Computed values

D03 YMg3 in Fm-3m was studied in r²SCAN, where its unit cell volume (16 atoms) equals 391.0 Å³.